Simulation summary

hexagonal Ti2CAs (P63/mmc) / r2SCAN / first-neighbor distance r(Ti–C) 2.17 angstrom / first-neighbor distance r(Ti–As) 2.61 angstrom
YTa3N6 (P21/m) / r2SCAN / formation energy from the elements -1.28 eV/atom
cubic Y3Au3Sb4 (I-43d) / HSE06 / calculated minimum vertical gap between the valence and conduction bands 1.10 eV
orthorhombic SnWO4 (Pnna), (110)-oriented surface, outermost layer O, subsurface O, O, W and O / r2SCAN / average surface stress (fxx + fyy)/2 (positive in tension) -0.4 N/m
orthorhombic ZrSiO4 (Cmcm) / r2SCAN / net magnetic moment μ 0.00 μB per atom
monoclinic Mn2Ni5Zn2 (C2/m) / r2SCAN / formation energy from the elements -0.17 eV/atom
CaBe2Ge2-type GdIr2Si2 / r2SCAN / volume scaling exponent of the magnetic moment 0.03 / hydrostatic bulk modulus 191 GPa
defect chalcopyrite HgGa2S4 (I-4), negative charge carriers (e⁻) / HSE06 with spin–orbit coupling / Seebeck coefficient (1e+18 cm⁻³ doping, 300 K) -301 μV/K / Seebeck coefficient (1e+19 cm⁻³ doping, 300 K) -126 μV/K / Seebeck coefficient (1e+20 cm⁻³ doping, 300 K) -34 μV/K
monoclinic Ta4Mo3 (C2/m), (001) biaxial strain, ε = +1% / MACE-MPA-0 (machine-learned potential) / E(ε) − E(0) 4.018 meV per atom / mean in-plane normal stress in the tension-positive convention 3.699 GPa
cubic CdO (Fm-3m), uniaxial strain ∥ [001]: -2.4%, transverse dimensions constant / r2SCAN-L / density of states within about 0.2 eV of the Fermi energy 0.124 states/eV per atom / E(ε) − E(0) 6.337 meV per atom / longitudinal stress in uniaxial tension (+) or compression (−) -5.890 GPa
orthorhombic Cu2GeTe3(121)/orthorhombic LaGaO3(110) / r2SCAN+rVV10 with HSE06 band edges (remark: this method failed a lab check: a barrier's change between two metals on one substrate) / Ec − EF at the interface 1.32 eV / EF − Ev at the interface 4.19 eV
tetragonal RhAuIn4 (P4/mmm), (101)-oriented surface, film thickness 3.7 Å / r2SCAN+SOC / density of states within about 0.2 eV of the Fermi energy 0.579 states/eV per atom